monoclinic Na2Zn3F8 in C2/m, No. 12 / r²SCAN / shear modulus G: 20.4 GPa / Young's modulus: 54.5 GPa / Poisson ratio (ν): 0.34 / ρ: 3.91 g/cm³ / modulus of hydrostatic compression: 54.8 GPa / universal anisotropy index A^U: 0.62
tetragonal Gd2Ni2O5 in P4/mmm, No. 123 / r2SCAN+U / shear modulus G: 58 GPa / Young's modulus: 153 GPa
cubic Cr4RuRh in F-43m, No. 216 / r²SCAN / shear modulus G: 129 GPa / Young's modulus: 332 GPa / Poisson ratio (ν): 0.29 / ρ: 9.40 g/cm³ / modulus of hydrostatic compression: 258 GPa / universal anisotropy index A^U: 0.12
rhombohedral Sc7O3N4 in R3m, No. 160 / r²SCAN / shear modulus G: 107 GPa / Young's modulus: 261 GPa
cubic BaSrAuSb in F-43m, No. 216 / r2SCAN+rVV10 / shear modulus G: 20.6 GPa / Young's modulus: 52.6 GPa / Poisson ratio (ν): 0.28 / ρ: 6.98 g/cm³ / modulus of hydrostatic compression: 39.4 GPa / universal anisotropy index A^U: 0.46
trigonal Mg2Al2Te2Se3 in P-3m1, No. 164 / r2SCAN+rVV10 / shear modulus G: 20.1 GPa / Young's modulus: 50.4 GPa / Poisson ratio (ν): 0.26 / ρ: 4.22 g/cm³ / modulus of hydrostatic compression: 32.5 GPa / universal anisotropy index A^U: 1.1
PbTeF6 in P21/c / r²SCAN / shear modulus G: 15.8 GPa / Young's modulus: 39.1 GPa / Poisson ratio (ν): 0.24 / ρ: 6.08 g/cm³ / modulus of hydrostatic compression: 23.8 GPa / universal anisotropy index A^U: 0.55 [experiment: PbTeF6 (phase not stated): density 6.04 g/cm³ (powder, monoclinic, calculated from lattice parameters)]
rhombohedral Mg4Ag3Au in R-3m, No. 166 / r²SCAN / shear modulus G: 33.2 GPa / Young's modulus: 86.9 GPa / Poisson ratio (ν): 0.31 / ρ: 7.19 g/cm³ / modulus of hydrostatic compression: 75.9 GPa / universal anisotropy index A^U: 2.4
cubic Mo4Co2C in Fd-3m, No. 227 / r²SCAN / shear modulus G: 135 GPa / Young's modulus: 350 GPa / Poisson ratio (ν): 0.30 / ρ: 9.60 g/cm³ / modulus of hydrostatic compression: 285 GPa / universal anisotropy index A^U: 0.02
Mo2Ru5AlB2 in P4/mbm / r²SCAN / shear modulus G: 189 GPa / Young's modulus: 466 GPa / Poisson ratio (ν): 0.23 / ρ: 10 g/cm³ / modulus of hydrostatic compression: 292 GPa / universal anisotropy index A^U: 0.03
cubic SrHg3Ti4O12 in Im-3, No. 204 / r²SCAN / shear modulus G: 89 GPa / Young's modulus: 233 GPa
tetragonal VPd in P4/mmm, No. 123 / r²SCAN / shear modulus G: 72.7 GPa / Young's modulus: 187 GPa / Poisson ratio (ν): 0.29 / ρ: 9.02 g/cm³ / modulus of hydrostatic compression: 145 GPa / universal anisotropy index A^U: 2.4
Mn3Ir in P4/mmm / r²SCAN / shear modulus G: 94.0 GPa / Young's modulus: 231 GPa / Poisson ratio (ν): 0.23 / ρ: 10.7 g/cm³ / modulus of hydrostatic compression: 142 GPa / universal anisotropy index A^U: 0.89 [experiment: Mn3Ir (L12 (AuCu3 type), Pm-3m): density 11070 kg/m³]
tetragonal NbVAl2 in P4/mmm, No. 123 / r²SCAN / shear modulus G: 65.1 GPa / Young's modulus: 170 GPa / Poisson ratio (ν): 0.30 / ρ: 5.27 g/cm³ / modulus of hydrostatic compression: 143 GPa / universal anisotropy index A^U: 8.6
Ca3Au2In4 in C2/m / r²SCAN / shear modulus G: 26.3 GPa / Young's modulus: 67.5 GPa / Poisson ratio (ν): 0.28 / ρ: 7.11 g/cm³ / modulus of hydrostatic compression: 47.5 GPa / universal anisotropy index A^U: 0.63
monoclinic AlNbO3 in C2/m, No. 12 / r²SCAN / shear modulus G: 94 GPa / Young's modulus: 245 GPa